Simulation summary

## CuIrTe2 in P-3m1
GGA-PBEsol results
electrical resistivity of a square nanowire 8 nm wide at 300 K: 51.9 μΩ cm